{"formula": "monoclinic Fe1 Y2", "sg": "C2/m, #12", "xc": "r²SCAN", "dNN(Fe–Fe) [Å]": 2.35, "distance between the nearest yttrium and iron atoms [Å]": 2.89}
{"formula": "rhombohedral Na4 Te8 U1 Zr3", "sg": "R-3m, #166", "xc": "r2SCAN+rVV10", "distance between the nearest zirconium and tellurium atoms [Å]": 2.96, "distance between the nearest sodium and tellurium atoms [Å]": 3.07, "distance between the nearest uranium and tellurium atoms [Å]": 3.08}
{"formula": "triclinic C16H22Ce2O14P4", "sg": "P-1, #2", "xc": "r2SCAN+rVV10", "distance between the nearest hydrogen and oxygen atoms [Å]": 0.97, "distance between the nearest hydrogen and carbon atoms [Å]": 1.08, "dNN(C–C) [Å]": 1.39, "distance between the nearest phosphorus and oxygen atoms [Å]": 1.51, "distance between the nearest cerium and oxygen atoms [Å]": 2.32}
{"formula": "monoclinic As3 P2 Sb1 Sc6", "sg": "C2/m, #12", "xc": "r²SCAN", "distance between the nearest scandium and arsenic atoms [Å]": 2.66, "distance between the nearest scandium and phosphorus atoms [Å]": 2.66, "distance between the nearest scandium and antimony atoms [Å]": 2.83}
{"formula": "monoclinic Mg1 O7 P2 V1", "sg": "C2, #5", "xc": "r2SCAN+U", "distance between the nearest phosphorus and oxygen atoms [Å]": 1.52, "distance between the nearest magnesium and oxygen atoms [Å]": 2.08, "distance between the nearest vanadium and oxygen atoms [Å]": 2.10}
{"formula": "C10H8AgCuN5O8", "sg": "P-1", "xc": "r2SCAN+rVV10", "distance between the nearest copper and nitrogen atoms [Å]": 1.95, "distance between the nearest silver and nitrogen atoms [Å]": 2.21}
{"formula": "Na6Mg2(CO3)4(SO4)", "sg": "Fd-3", "xc": "r²SCAN", "distance between the nearest carbon and oxygen atoms [Å]": 1.29, "distance between the nearest sulfur and oxygen atoms [Å]": 1.49, "distance between the nearest magnesium and oxygen atoms [Å]": 2.08, "distance between the nearest sodium and oxygen atoms [Å]": 2.37}
{"formula": "monoclinic B12 Ca1 H12", "sg": "C2/c, #15", "xc": "r²SCAN", "distance between the nearest boron and hydrogen atoms [Å]": 1.19, "distance between the nearest calcium and hydrogen atoms [Å]": 2.33}
{"formula": "spessartine (Mn3Al2Si3O12)", "xc": "r2SCAN+U", "distance between the nearest silicon and oxygen atoms [Å]": 1.64, "distance between the nearest aluminum and oxygen atoms [Å]": 1.90, "distance between the nearest manganese and oxygen atoms [Å]": 2.25}
{"formula": "orthorhombic Cu1 Si4 Ti2", "sg": "Cmcm, #63", "xc": "r²SCAN", "distance between the nearest copper and silicon atoms [Å]": 2.38, "dNN(Si–Si) [Å]": 2.39, "distance between the nearest titanium and silicon atoms [Å]": 2.58}
{"formula": "monoclinic Cd1 Mo1 O6 P1", "sg": "P2_1/c, #14", "xc": "r2SCAN+U", "distance between the nearest phosphorus and oxygen atoms [Å]": 1.51, "distance between the nearest molybdenum and oxygen atoms [Å]": 1.70, "distance between the nearest cadmium and oxygen atoms [Å]": 2.25}
{"formula": "monoclinic Au1 Bi1 Mg1 Te3", "sg": "P2_1/m, #11", "xc": "r2SCAN+rVV10", "distance between the nearest gold and tellurium atoms [Å]": 2.68, "distance between the nearest magnesium and tellurium atoms [Å]": 2.83, "distance between the nearest bismuth and tellurium atoms [Å]": 3.06}